DFT results

GGA-PBEsol run on LuRh₄Sc₅ (P4/mmm) finished: unit-cell volume = 180.3 Å³, number of atoms in the cell = 10
r²SCAN run on fergusonite YNbO4 (C2/c) finished: volume of the unit cell = 295.4 Å³, number of atoms in the cell = 24, volume per atom = 12.31 Å³
r2SCAN+U+rVV10 run on MoO₅P (P4/n) finished: volume of the unit cell (Z = 2) = 159.0 Å³
PBE0 run on BiSbSr₂Zn (Cmc2₁) finished: unit cell volume = 661.4 Å³, number of formula units Z = 4, volume per atom = 33.07 Å³
GGA-PBEsol run on rock salt sodium fluoride finished: volume of the conventional unit cell = 99.18 Å³, number of formula units Z = 4
GGA-PBEsol run on MgNaN (Ama2) finished: unit cell volume (Z = 4) = 203.8 Å³
GGA-PBEsol run on F₂H₃K₅ (C2/m) finished: unit-cell volume (Z = 2) = 402.2 Å³
r²SCAN run on BaMn₂P₂ (I4/mmm) finished: unit cell volume = 213.0 Å³, number of atoms in the cell = 10
EAM (force field) run on FeNi₃ (I4/mmm) finished: cell volume V = 83.97 Å³, number of atoms in the cell = 8
GGA-PBEsol run on ordered CdSe₀.₇₅Te₀.₂₅ (Cm) finished: unit-cell volume = 473.2 Å³, number of atoms in the cell = 16
GGA-PBEsol run on Ca₂In₃MgNi₄ (P4̄m2) finished: volume of the unit cell = 194.3 Å³, number of formula units Z = 1
r²SCAN run on GaMnTi₂ (F4̄3m) finished: cell volume V (Z = 4) = 246.1 Å³, volume per atom = 15.38 Å³
HSE03 run on PdPtRh₆ (Cmmm) finished: unit-cell volume (16 atoms) = 222.1 Å³
LDA run on L11 PtCu (R-3m) finished: unit cell volume (hexagonal axes) = 78.30 Å³, number of formula units Z = 3
r²SCAN run on AgScSe₂ (R3̄m) finished: volume of the conventional unit cell (hexagonal axes) = 264.2 Å³, number of formula units Z = 3, volume per atom = 22.02 Å³
r²SCAN run on AgTi (R3̄m) finished: conventional cell volume (hexagonal axes, 6 atoms) = 102.0 Å³
GGA-PBEsol run on spinel MgS₄Sc₂ finished: cell volume V (Z = 8) = 1186 Å³
rev-vdW-DF2 run on InS₃Sc (Cmc2₁) finished: volume of the conventional unit cell = 465.6 Å³, number of formula units Z = 4, volume per atom = 23.28 Å³
MACE-MPA-0 (machine-learned potential) run on Ca₂O₆ScTa (Pmm2) finished: unit cell volume (10 atoms) = 136.1 Å³
LDA run on MnFe5Cd4 (P4/mmm) finished: cell volume = 134.8 Å³, number of formula units Z = 1
HSE06 run on Ag₂GaInS₄ (I4̄) finished: volume of the conventional unit cell = 372.3 Å³, number of formula units Z = 2
r²SCAN run on In₃NiRh₂ (P3̄m1) finished: volume of the conventional unit cell (12 atoms) = 193.2 Å³
optB88-vdW run on NiAs-type IrSn (P6₃/mmc) finished: cell volume V (Z = 2) = 80.97 Å³
HSE06 run on ordered Cs₀.₂₅Rb₀.₇₅SrSb (I4mm) finished: unit cell volume (24 atoms) = 1122 Å³